Computed values

Q: What does r2SCAN+rVV10 give for CdInGaS4 [R3m]?
A: The calculated Kane energy at the minimum direct band gap is 0.01 eV and the calculated absorption onset offset E_onset − Eg is 0.93 eV.

Q: What does r2SCAN+rVV10 give for Sr2SiP4 [I-42d]?
A: The calculated Kane energy at the minimum direct band gap is 0.00 eV.

Q: What does r2SCAN give for InGaSe₂ [R3m]?
A: The calculated Kane energy at the minimum direct band gap is 2.19 eV.

Task: estimate the r2SCAN+rVV10 result for LuAcS₃ [Cmcm] (gap: HSE06, wavelength: 589, thickness: 500).
Answer: calculated Kane energy at the minimum direct band gap 0.01 eV

Task: estimate the r2SCAN+rVV10 result for TaNbCl8 [C2].
Answer: calculated Kane energy at the minimum direct band gap 0.01 eV

Q: What does r2SCAN give for LiAlC [F-43m]?
A: The calculated Kane energy at the minimum direct band gap is 9.87 eV.

Task: estimate the r2SCAN result for MgTa₂S₄ [Imm2].
Answer: calculated Kane energy at the minimum direct band gap 0.00 eV and calculated absorption onset offset E_onset − Eg 1.30 eV

Task: estimate the r2SCAN+rVV10 result for HfGeTe4 [Pmn21].
Answer: calculated Kane energy at the minimum direct band gap 0.58 eV and calculated absorption onset offset E_onset − Eg 0.24 eV

Q: What does r2SCAN+rVV10 give for Cs2CuVS4 [Fddd]?
A: The calculated Kane energy at the minimum direct band gap is 0.02 eV.

Task: estimate the r2SCAN+rVV10 result for GaSn2Br5 [Pbcn].
Answer: calculated Kane energy at the minimum direct band gap 0.00 eV

Q: What does r2SCAN+rVV10 give for Cs2PtSb2 [Cmcm]?
A: The calculated Kane energy at the minimum direct band gap is 0.21 eV and the calculated absorption onset offset E_onset − Eg is 0.09 eV.

Task: estimate the r2SCAN result for chalcopyrite ZnSiP2 [I-42d] (gap: HSE06, wavelength: 589, thickness: 500).
Answer: calculated Kane energy at the minimum direct band gap 0.00 eV

Q: What does r2SCAN+rVV10 give for Cd₂SeI₂ [R-3m]?
A: The calculated Kane energy at the minimum direct band gap is 0.14 eV and the calculated absorption onset offset E_onset − Eg is 0.39 eV.

Task: estimate the r2SCAN result for K₂Mo₂O₇ [P-1].
Answer: calculated Kane energy at the minimum direct band gap 0.26 eV

Task: estimate the r2SCAN result for CsCdScSe3 [Cmcm].
Answer: calculated Kane energy at the minimum direct band gap 0.47 eV

Task: estimate the r2SCAN result for CdInBr₃ [Pm-3m] (gap: HSE06, wavelength: 589, thickness: 500).
Answer: calculated Kane energy at the minimum direct band gap 5.33 eV

Task: estimate the r2SCAN+rVV10 result for Na5CaSnSb [R3m].
Answer: calculated Kane energy at the minimum direct band gap 0.27 eV and calculated absorption onset offset E_onset − Eg 0.26 eV

Q: What does r2SCAN+rVV10 give for Pd₂SBr₂ [I4₁/amd]?
A: The calculated Kane energy at the minimum direct band gap is 0.06 eV.

Q: What does r2SCAN give for Rb₂GeBr₆ [Fm-3m]?
A: The calculated Kane energy at the minimum direct band gap is 0.00 eV.

Task: estimate the r2SCAN result for KOCN [R-3m] (gap: HSE06, wavelength: 532, thickness: 500).
Answer: calculated Kane energy at the minimum direct band gap 0.12 eV

Task: estimate the r2SCAN result for Ba2Mg3GeSb2 [P63/mmc] (gap: HSE06, wavelength: 589, thickness: 50).
Answer: calculated Kane energy at the minimum direct band gap 1.72 eV

Q: What does r2SCAN+rVV10 give for KSn2I5 [I4/mcm]?
A: The calculated Kane energy at the minimum direct band gap is 0.00 eV.

Q: What does r2SCAN+rVV10 give for CsSnBr₂Cl [P4/mmm]?
A: The calculated Kane energy at the minimum direct band gap is 7.30 eV.

Q: What does r2SCAN give for Cs₂NaInH₆ [Fm-3m] (gap: G0W0, wavelength: 589, thickness: 500)?
A: The calculated Kane energy at the minimum direct band gap is 0.00 eV.